First-principles data

When LiTaF6 (Fm-3m) is calculated with PET-MAD-S 1.6 (machine-learned potential), the softest optical mode frequency at q = 0 (negative if unstable) is -38.29 cm-1.
When tetragonal TaCoAl5 (P4/mmm, tetragonal) is calculated with EAM (force field) (remark: doubtful: it relaxed to a cell whose proportions differ from the given one's by over 8%), the softest optical mode frequency at q = 0 (negative if unstable) is 107.2 cm-1.